Computed values

WVS2Se2 [P-3m1] by PBE+D3(BJ) -> cell volume (12 atoms) 219.2 Å³
RbTe2Se6 [R-3m] by PET-MAD-S 1.6 (machine-learned potential) -> cell volume (hexagonal axes, Z = 6) 1884 Å³
GaSe2 [P-1, #2] by r²SCAN+D4 -> cell volume (6 atoms) 155.4 Å³
RbLaMo2O8 [I-4] by r²SCAN -> cell volume 370.1 Å³, number of atoms in the cell 24
Ga2Sr3P4 [C2/c, #15] by HSE -> cell volume 897.2 Å³, number of formula units Z 4
SnRaO3 [Pm-3m, #221] by r²SCAN -> cell volume (Z = 1) 73.05 Å³, volume per atom 14.61 Å³
Ti4La4SiGeO18 [Cm, #8] by r²SCAN -> cell volume 708.0 Å³, number of formula units Z 2
Ba3As3P3N8O6 [P1, #1] by HSE -> cell volume (23 atoms) 323.2 Å³